DFT results

We ran HSE06 on tetragonal Ag1 Au1 Sc1 (space group I4mm, no. 107) (-1% axial strain in the [110] direction) and found that its lowest Γ-point phonon frequency excluding acoustic modes (imaginary reported as negative) is 109.2 cm⁻¹.